Simulation summary

triclinic Ba₂PdMoTe₄ (P1̄, No. 2) | the learned potential PET-MAD, at its own relaxed structure and not DFT's | MLIP-relaxed volume: 32.87 A^3/atom | MLIP formation energy (MLIP-relaxed structures): -1.035 eV/atom | ML-potential decomposition energy (negative if stable, all structures relaxed with the same potential): 226 meV/atom